Task: estimate the r2SCAN+U+rVV10 result for KCuVCl₆ (C2, monoclinic).
Answer: Curie temperature 14 K, mean field temperature 78 K, Curie Weiss temperature -58 K and magnon bandwidth 39 meV

Q: What does r2SCAN meta-GGA give for Sc2ZrAl3 (Imma)?
A: The Curie temperature is 83 K, the mean field temperature is 140 K, the Curie Weiss temperature is 140 K and the magnon bandwidth is 173 meV.